{"compound": "AlPtFeTi", "space_group": "F-43m, No. 216", "method": "DFT-r2SCAN", "11 component of the elastic stiffness tensor in Voigt notation [GPa]": 255, "12 component of the elastic stiffness tensor in Voigt notation [GPa]": 140, "44 component of the elastic stiffness tensor in Voigt notation [GPa]": 108}
{"compound": "Sn₄Au₂Ir", "space_group": "C2/m, No. 12", "method": "DFT-r2SCAN", "11 component of the elastic stiffness tensor in Voigt notation [GPa]": 176, "12 component of the elastic stiffness tensor in Voigt notation [GPa]": 56.3, "13 component of the elastic stiffness tensor in Voigt notation [GPa]": 64.1, "22 component of the elastic stiffness tensor in Voigt notation [GPa]": 127, "23 component of the elastic stiffness tensor in Voigt notation [GPa]": 89.1, "33 component of the elastic stiffness tensor in Voigt notation [GPa]": 127}
{"compound": "Fe2SeS3", "space_group": "Pm", "method": "DFT-r2SCAN", "44 component of the elastic stiffness tensor in Voigt notation [GPa]": 97.1, "55 component of the elastic stiffness tensor in Voigt notation [GPa]": 134, "66 component of the elastic stiffness tensor in Voigt notation [GPa]": 136, "15 component of the elastic stiffness tensor in Voigt notation [GPa]": 4.9, "25 component of the elastic stiffness tensor in Voigt notation [GPa]": -0.9, "35 component of the elastic stiffness tensor in Voigt notation [GPa]": -6.2}
{"compound": "cerium gallate (CeGaO₃)", "space_group": "Pnma, No. 62", "method": "r2SCAN+U", "11 component of the elastic stiffness tensor in Voigt notation [GPa]": 273, "12 component of the elastic stiffness tensor in Voigt notation [GPa]": 121, "13 component of the elastic stiffness tensor in Voigt notation [GPa]": 115, "22 component of the elastic stiffness tensor in Voigt notation [GPa]": 284, "23 component of the elastic stiffness tensor in Voigt notation [GPa]": 149, "33 component of the elastic stiffness tensor in Voigt notation [GPa]": 319}
{"compound": "ZrAg₂Cs₂Te₄", "space_group": "C222, No. 21", "method": "r2SCAN+rVV10", "44 component of the elastic stiffness tensor in Voigt notation [GPa]": 14.0, "55 component of the elastic stiffness tensor in Voigt notation [GPa]": 11.3, "66 component of the elastic stiffness tensor in Voigt notation [GPa]": 14.0}
{"compound": "Pt₃Ge", "space_group": "C2/m, No. 12", "method": "DFT-r2SCAN", "46 component of the elastic stiffness tensor in Voigt notation [GPa]": 8.8}
{"compound": "Au₂BaAs₄", "space_group": "Fddd, No. 70", "method": "r2SCAN+rVV10", "11 component of the elastic stiffness tensor in Voigt notation [GPa]": 91.2, "12 component of the elastic stiffness tensor in Voigt notation [GPa]": 60.2, "13 component of the elastic stiffness tensor in Voigt notation [GPa]": 35.1, "22 component of the elastic stiffness tensor in Voigt notation [GPa]": 64.6, "23 component of the elastic stiffness tensor in Voigt notation [GPa]": 19.1, "33 component of the elastic stiffness tensor in Voigt notation [GPa]": 62.4}
{"compound": "La8AuGa2", "space_group": "C2/m", "method": "DFT-r2SCAN", "11 component of the elastic stiffness tensor in Voigt notation [GPa]": 47.0, "12 component of the elastic stiffness tensor in Voigt notation [GPa]": 29.2, "13 component of the elastic stiffness tensor in Voigt notation [GPa]": 25.6, "22 component of the elastic stiffness tensor in Voigt notation [GPa]": 65.6, "23 component of the elastic stiffness tensor in Voigt notation [GPa]": 38.6, "33 component of the elastic stiffness tensor in Voigt notation [GPa]": 53.0}